crystal & space group & theory & bulk modulus B [GPa] \\
\hline
Tm6Cu16Al7 & Fm-3m & r²SCAN & 108 \\